Calculated properties

lithium nickel phosphide Li2Ni12P7 (P-6, hexagonal) by r2SCAN meta-GGA → volume of the conventional unit cell (Z = 1) 243.0 Å³
barium tantalum oxide Ba2Ta2O7 (Cmcm, orthorhombic) by r2SCAN meta-GGA → volume of the conventional unit cell 651.2 Å³, number of atoms in the cell 44
InTeF7 (P-1, triclinic) by r²SCAN+rVV10 → volume of the conventional unit cell 277.9 Å³, number of formula units Z 2
MgAlPO (I-4m2, tetragonal) by r²SCAN+rVV10 → volume of the conventional unit cell (Z = 8) 492.5 Å³
L12 TaRh3 (Pm-3m, cubic) by r2SCAN meta-GGA → volume of the conventional unit cell (Z = 1) 57.84 Å³
TiSnSe4 (C2/m) by DFT-LDA → volume of the conventional unit cell 271.2 Å³, number of formula units Z 2
ThCoH6 (R-3m) by r2SCAN meta-GGA → volume of the conventional unit cell (hexagonal axes, Z = 3) 187.7 Å³, volume per atom 7.820 Å³
indium aluminum nitride In5AlN6 (P31m, trigonal) by WC → volume of the conventional unit cell 177.4 Å³, number of atoms in the cell 12, volume per atom 14.78 Å³
hafnium zirconium titanium oxide Hf2ZrTiO8 (P-42m, tetragonal) by GGA-PBE → volume of the conventional unit cell 131.3 Å³, number of formula units Z 1
Cu5GeO4 (P21/c, monoclinic) by HSE06 hybrid DFT → volume of the conventional unit cell (40 atoms) 488.0 Å³
indium gallium chloride InGaCl6 (C2, monoclinic) by rev-vdW-DF2 → volume of the conventional unit cell 396.7 Å³, number of formula units Z 2
Pb5HgS3Te3 (P3m1, trigonal) by GGA-PBE → volume of the conventional unit cell 466.2 Å³, number of formula units Z 1, volume per atom 38.85 Å³
zirconium niobium nitride ZrNbN2 (P4/mmm, tetragonal) by rev-vdW-DF2 → volume of the conventional unit cell 45.38 Å³, number of formula units Z 1
niobium hafnium sulfide NbHfS4 (P-3m1, trigonal) by PBE+D3(BJ) → volume of the conventional unit cell (6 atoms) 119.1 Å³
Cu8In4Al4Te15I (P1) by HSEsol → volume of the conventional unit cell 912.3 Å³, number of formula units Z 1
TaNi6Cd (P4/mmm) by PET-OMat-S (machine-learned potential) → volume of the conventional unit cell 100.7 Å³, number of formula units Z 1, volume per atom 12.59 Å³
Hg2Mg2S3Se (Pmm2, orthorhombic) by HISS+SOC → volume of the conventional unit cell 196.7 Å³, number of formula units Z 1
scandium gallium oxide ScGa3O6 (P21/m, monoclinic) by r2SCAN meta-GGA → volume of the conventional unit cell 222.6 Å³, number of atoms in the cell 20
Be11CN6 (R3, rhombohedral) by r2SCAN meta-GGA → volume of the conventional unit cell (hexagonal axes, Z = 3) 364.5 Å³
CsRb3P2Cl10 (Pmm2) by r²SCAN+D4 → volume of the conventional unit cell 490.7 Å³, number of atoms in the cell 16, volume per atom 30.67 Å³
intermetallic Y3Ir2Zn (P4/mmm, tetragonal) by MACE-MPA-0 (machine-learned potential) → volume of the conventional unit cell 126.3 Å³, number of formula units Z 1
intermetallic La2PdCu (Amm2, orthorhombic) by MACE-MPA-0 (machine-learned potential) → volume of the conventional unit cell 205.8 Å³, number of atoms in the cell 8
LaAsO3 (R3m, rhombohedral) by r2SCAN meta-GGA → volume of the conventional unit cell (hexagonal axes) 300.5 Å³, number of formula units Z 3
lanthanum manganese phosphide LaMn4P12 (Im-3, cubic) by r2SCAN meta-GGA → volume of the conventional unit cell (34 atoms) 506.9 Å³